Calculated properties

r²SCAN+SOC run on Rh₅RuY₆ (space group Cmmm, #65), (010) slab, film 21.5 angstroms in thickness finished: density of states within about 0.2 eV of the Fermi energy = 0.526 states/eV per atom
LDA (VWN) run on ZrSi (zirconium monosilicide) (space group Cmmm, #65) finished: density of states within about 0.2 eV of the Fermi energy = 0.481 states/eV per atom, mean carrier speed at the Fermi energy = 4.328 10⁵ m/s